Simulation summary

Within r2SCAN, NaVO2F2 in P2_1 (remark: signs depend on the cell's orientation) is found to have a piezoelectric stress constant (e34) of 0.06 C/m2 and a piezoelectric stress constant (e36) of 0.00 C/m2.